Crystal, Space group, Functional, Remark, Result
tetragonal In₂MoO₆, "I-42m, No. 121", DFT-HSE06, -, unit cell volume 231.4 Å³; number of formula units Z 2
orthorhombic MoAu, "Pmmn, No. 59", PET-OMAD-S (machine-learned potential), -, unit cell volume 64.67 Å³; number of formula units Z 2; volume per atom 16.17 Å³
YNiCoO4, I-4m2, r2SCAN+U, -, unit cell volume (Z = 2) 164.6 Å³
orthorhombic K₂PtP₂, "Cmcm, No. 63", DFT-PBE, -, unit cell volume (Z = 4) 573.2 Å³; volume per atom 28.66 Å³
HfTiCrMn3, R-3m, DFT-r2SCAN, -, unit cell volume (hexagonal axes) 530.6 Å³; number of atoms in the cell 36; volume per atom 14.74 Å³
trigonal MgLaNi₂Bi₂, "P-3m1, No. 164", DFT-PBEsol, -, unit cell volume (Z = 1) 125.8 Å³
tetragonal Al₂SbAs, "P-4m2, No. 115", r2SCAN+rVV10, -, unit cell volume 103.3 Å³; number of formula units Z 1
MgCdTe2, Cmmm, DFT-r2SCAN, -, unit cell volume 578.7 Å³; number of formula units Z 4; volume per atom 36.17 Å³
β-Si₃N₄, "P6₃/m, No. 176", CHGNet 0.3.0 (machine-learned potential), -, unit cell volume 149.1 Å³; number of formula units Z 2
orthorhombic EuAuIn₄, "Cmcm, No. 63", DFT-r2SCAN, -, unit cell volume (Z = 4) 597.8 Å³; volume per atom 24.91 Å³
orthorhombic LaRhSi₃, "Fmm2, No. 42", DFT-PBEsol, -, unit cell volume (Z = 4) 352.0 Å³
CaSr3O8, R-3, DFT (LDA), -, unit cell volume (hexagonal axes) 513.9 Å³; number of formula units Z 3
AgHgF3, R3c, DFT-r2SCAN, -, "unit cell volume (hexagonal axes, Z = 6) 436.5 Å³"
rock-salt ZrN, -, optB88-vdW, -, unit cell volume 98.17 Å³; number of formula units Z 4; volume per atom 12.27 Å³
Lu3ScAg4, Im-3m, PET-MAD-S 1.6 (machine-learned potential), -, unit cell volume 343.9 Å³; number of formula units Z 2
monoclinic Ag₂Se₃STa₂O₁₄, "Pm, No. 6", HSE06+D3, -, unit cell volume (Z = 1) 314.6 Å³; volume per atom 14.30 Å³
InAlP2, Cm, DFT-PBEsol, -, unit cell volume 546.1 Å³; number of formula units Z 6
L12 NiPt₃, "Pm-3m, No. 221", DFT (LDA), -, unit cell volume (4 atoms) 55.06 Å³
trigonal Mg₂STe, "P3m1, No. 156", DFT-r2SCAN, -, unit cell volume 110.9 Å³; number of formula units Z 1
orthorhombic ScSCl, "Pmmn, No. 59", DFT-r2SCAN, -, unit cell volume (Z = 2) 145.1 Å³; volume per atom 24.19 Å³
monoclinic Al₃SbSe₄, "P2₁/m, No. 11", r2SCAN+rVV10, -, unit cell volume (Z = 2) 430.9 Å³
tetragonal BaAuIn₃, "I4mm, No. 107", optPBE-vdW, -, unit cell volume 290.9 Å³; number of formula units Z 2
orthorhombic GeI₂, "Pmmn, No. 59", r2SCAN+D4, -, unit cell volume 219.2 Å³; number of formula units Z 2
hexagonal Sr₄Zn₃F₁₄, "P-62m, No. 189", DFT-r2SCAN, -, unit cell volume 281.8 Å³; number of atoms in the cell 21
orthorhombic Mg₄Sn₃, "Immm, No. 71", PET-OMAD-S (machine-learned potential), -, unit cell volume 319.9 Å³; number of formula units Z 2
Pb2SeTe, P3m1, r2SCAN+rVV10, -, unit cell volume (4 atoms) 157.4 Å³
tetragonal FeF₂, "P4₂/mnm, No. 136", DFT-PBEsol, not the ground state, unit cell volume (Z = 2) 70.86 Å³; volume per atom 11.81 Å³
Sc2In2N, R-3m, r2SCAN+rVV10, -, unit cell volume (hexagonal axes) 281.7 Å³; number of formula units Z 3
monoclinic MgNb₂O₆, "C2/m, No. 12", DFT-PBEsol, -, unit cell volume 221.8 Å³; number of formula units Z 2
Ba4AgIn, P4/mmm, DFT-r2SCAN, -, unit cell volume 279.2 Å³; number of atoms in the cell 6
tetragonal Sc₄PdAg₃, "P4/mmm, No. 123", MACE-MPA-0 (machine-learned potential), -, unit cell volume 158.9 Å³; number of atoms in the cell 8
rutile VO₂, "P4₂/mnm, No. 136", DFT-PBE, -, unit cell volume 59.73 Å³; number of formula units Z 2